Calculated properties

1. KHfTe2 in R-3m: r2SCAN E_f -1.05 eV atom⁻¹
2. HfZrC2 in P-3m1: PBEsol E_f -0.89 eV atom⁻¹
3. NiAgIr3 in Cm: LDA (remark: doubtful: it includes the strain energy of another functional's geometry) E_f 0.23 eV atom⁻¹
4. CsRbNa2Cd2O4 in C2: AM05 E_f -1.23 eV atom⁻¹